Computed values

Compound; Space group; Method; Result
BaZnO2; P3121; HISS; "band gap calculated with HISS 4.70 eV; offset of the lowest direct gap above the band gap calculated with HISS 0.02 eV"
LaAl3Br12; P3121; HSE06 hybrid DFT; computed VBM–CBM gap 4.86 eV